{"formula": "Y2CuZn3Ga4", "sg": "No. 115", "xc": "DFT-r2SCAN", "per-atom electron population of the occupied Ga(4s) states": 1.3, "occupied Ga 4s band center relative to the Fermi level [eV]": -6.80, "per-atom electron population of the occupied Ga(4p) states": 2.8, "occupied Ga 4p band center relative to the Fermi level [eV]": -3.08}
{"formula": "Hf6N2O", "sg": "P-31m", "xc": "DFT-PBEsol", "lowest zone-center optical phonon frequency (negative if imaginary) [1/cm]": 98.87}
{"formula": "Ti8FeAg3", "sg": "P4/mmm", "xc": "DFT-r2SCAN", "ħω_p (intraband, unscreened) [eV]": 2.98, "minimum Drude plasma frequency over polarization directions [eV]": 1.91, "lowest plasmon excitation energy [eV]": 11.44, "plasmonic FOM (−Re ε/Im ε) at 633 nm": 0.00, "percentage of solar radiation absorbed by an opaque slab [%]": 40, "daylight transmittance of a 10 nm film [%]": 16}
{"formula": "Nd4Si2O7Se3", "sg": "No. 141", "xc": "DFT-r2SCAN", "remark": "4f levels left out", "energy above the hull (EAH) [meV per atom]": 0.0, "ρ [g/cc]": 6.13}
{"formula": "Hf2N2S", "sg": "No. 71", "case": "hafnium-site vacancy", "xc": "r2SCAN with HSE06 band edges", "(2+/4-) transition level above the valence band [eV]": 1.07, "(2+/4-) transition level below the conduction band [eV]": 2.13}
{"formula": "Fe2NiAl4", "sg": "No. 139", "xc": "DFT-r2SCAN", "C11 [GPa]": 191, "C12 [GPa]": 96.7, "C13 [GPa]": 80.0, "C33 [GPa]": 222, "C44 [GPa]": 104, "C66 [GPa]": 109}
{"formula": "CaSi2B2O8", "sg": "P-1", "case": "at 300 K", "xc": "DFT-r2SCAN", "lattice thermal conductivity along the a axis [W/m-K]": 4.5, "phonon thermal conductivity along b [W/m-K]": 4.1, "c-axis lattice thermal conductivity [W/m-K]": 3.9}
{"formula": "BaSr3Ti4O12", "sg": "No. 107", "xc": "DFT-r2SCAN", "E_f [eV atom⁻¹]": -3.44}
{"formula": "Na2TlPuCl6", "sg": "No. 146", "xc": "DFT-HSE06", "computed bandgap energy [eV]": 3.67}
{"formula": "MgIn2N2", "sg": "R-3m", "xc": "r2SCAN's bands fitted to HSE06's (with spin-orbit coupling)", "input bandgap (HSE06+SOC) [eV]": 1.04}
{"formula": "N", "sg": "P-1", "case": "at 2 GPa", "xc": "r2SCAN+D3(BJ)", "lowest zone-center optical phonon frequency (negative if imaginary) [1/cm]": 91.37}
{"formula": "film of tetragonal Nb3Si2 (100) on orthorhombic InI (010)", "xc": "r2SCAN+rVV10", "remark": "this method failed a lab check: work of separation", "work of separation per unit area [J/m2]": 1.75}
{"formula": "CsRb3Zn2Pb2", "sg": "No. 6", "xc": "r2SCAN shifted to the HSE06 gap", "computed absorption onset energy minus bandgap [eV]": 0.37, "photon energy at which the direct absorption coefficient reaches 10 μm⁻¹ [eV]": 1.46, "direct absorption coefficient at 589 nm [per μm]": 64, "maximum theoretical PV efficiency for a 0.5-micrometer-thick absorber (direct absorption only) [%]": 12.6}
{"formula": "K5CuSb2", "sg": "No. 166", "xc": "GW (G0W0 from r2SCAN)", "computed bandgap energy [eV]": 1.84}
{"formula": "B4P2AsSb", "sg": "No. 25", "case": "under 10 GPa", "xc": "PET-OMAD-S (machine-learned potential)", "average volume per atom [Å^3/atom]": 12.6}
{"formula": "ZrPtNiZn", "sg": "No. 119", "xc": "optB88-vdW", "remark": "doubtful: it includes the strain energy of another functional's geometry", "E_f [eV atom⁻¹]": -0.65}